Calculated properties

crystal; symmetry; functional; remark; result
monoclinic Cu2CdGeSe3S; Cm; r2SCAN+SOC; The undoped crystal's own electrons and holes change the coefficient by 10 μV/K or more up to 10¹⁹ per cm³ at 600 K and up to 10²⁰ at 900 K, and the second set's often at heavier doping and lower temperature too. Those values, of which some even have their sign reversed, hang on the gap, and on giving electrons and holes the same relaxation time. r2SCAN usually makes a gap too narrow. HSE06 gives these bands a gap of 0.97 eV; "intrinsic conductivity per relaxation time σ/τ at 300 K along the least conductive axis 0.0055 ×10¹⁸ per Ω m s; intrinsic conductivity per relaxation time σ/τ at 600 K along the least conductive axis 0.24 ×10¹⁸ per Ω m s; intrinsic conductivity per relaxation time σ/τ at 900 K along the least conductive axis 1.0 ×10¹⁸ per Ω m s"
orthorhombic Li4Ba3Sb4; Immm; HSE06+SOC; -; "intrinsic conductivity per unit relaxation time (σ/τ) at T = 300 K 1.7 ×10¹⁸ per Ω m s; intrinsic conductivity per unit relaxation time (σ/τ) at T = 600 K 5.2 ×10¹⁸ per Ω m s; intrinsic conductivity per unit relaxation time (σ/τ) at T = 900 K 9.3 ×10¹⁸ per Ω m s"
γ-InSe; -; HSE06+SOC; -; "intrinsic conductivity per unit relaxation time (σ/τ) at T = 600 K 5.5e-05 ×10¹⁸ per Ω m s; intrinsic conductivity per unit relaxation time (σ/τ) at T = 900 K 0.0038 ×10¹⁸ per Ω m s"
BaPt2P3; P21/c; r2SCAN+SOC; The undoped crystal's own electrons and holes change the coefficient by 10 μV/K or more up to 10¹⁸ per cm³ at 300 K, up to 10²⁰ at 600 K and up to 10²⁰ at 900 K, and the second set's often at heavier doping and lower temperature too. Those values hang on the gap, and on giving electrons and holes the same relaxation time. r2SCAN usually makes a gap too narrow. HSE06 gives these bands a gap of 0.46 eV; "σ/τ (undoped, best-conducting axis, 300 K) 0.082 ×10¹⁸ per Ω m s; σ/τ (undoped, best-conducting axis, 600 K) 1.4 ×10¹⁸ per Ω m s; σ/τ (undoped, best-conducting axis, 900 K) 5.0 ×10¹⁸ per Ω m s; undoped σ/τ along the second-best conducting axis at 300 K 0.060 ×10¹⁸ per Ω m s; undoped σ/τ along the second-best conducting axis at 600 K 0.92 ×10¹⁸ per Ω m s; undoped σ/τ along the second-best conducting axis at 900 K 2.8 ×10¹⁸ per Ω m s"
tetragonal BaZnBi2; I4/mmm; HSE06+SOC; -; "intrinsic conductivity per unit relaxation time (σ/τ) at T = 300 K 77 ×10¹⁸ per Ω m s; intrinsic conductivity per unit relaxation time (σ/τ) at T = 600 K 94 ×10¹⁸ per Ω m s; intrinsic conductivity per unit relaxation time (σ/τ) at T = 900 K 120 ×10¹⁸ per Ω m s"
InS; I4/mmm; r2SCAN+SOC; The undoped crystal's own electrons and holes change the coefficient by 10 μV/K or more up to 10¹⁹ per cm³ at 600 K and up to 10²⁰ at 900 K, and the second set's often at heavier doping and lower temperature too. Those values, of which some even have their sign reversed, hang on the gap, and on giving electrons and holes the same relaxation time. r2SCAN usually makes a gap too narrow. HSE06 gives these bands a gap of 0.63 eV; "intrinsic conductivity per unit relaxation time (σ/τ) at T = 300 K 0.0088 ×10¹⁸ per Ω m s; intrinsic conductivity per unit relaxation time (σ/τ) at T = 600 K 0.46 ×10¹⁸ per Ω m s; intrinsic conductivity per unit relaxation time (σ/τ) at T = 900 K 2.2 ×10¹⁸ per Ω m s"
HgZn2Te3; Cc; r2SCAN+SOC; The undoped crystal's own electrons and holes change the coefficient by 10 μV/K or more up to 10¹⁸ per cm³ at 900 K, and the second set's often at heavier doping and lower temperature too. Those values hang on the gap, and on giving electrons and holes the same relaxation time. r2SCAN usually makes a gap too narrow. HSE06 gives these bands a gap of 1.14 eV; "intrinsic conductivity per unit relaxation time (σ/τ) at T = 600 K 0.0023 ×10¹⁸ per Ω m s; intrinsic conductivity per unit relaxation time (σ/τ) at T = 900 K 0.044 ×10¹⁸ per Ω m s"
InTe; R-3m; r2SCAN+SOC; The undoped crystal's own electrons and holes change the coefficient by 10 μV/K or more up to 10¹⁸ per cm³ at 600 K and up to 10¹⁹ at 900 K, and the second set's often at heavier doping and lower temperature too. Those values hang on the gap, and on giving electrons and holes the same relaxation time. r2SCAN usually makes a gap too narrow. HSE06 gives these bands a gap of 0.84 eV; "intrinsic conductivity per unit relaxation time (σ/τ) at T = 300 K 4.7e-05 ×10¹⁸ per Ω m s; intrinsic conductivity per unit relaxation time (σ/τ) at T = 600 K 0.025 ×10¹⁸ per Ω m s; intrinsic conductivity per unit relaxation time (σ/τ) at T = 900 K 0.26 ×10¹⁸ per Ω m s"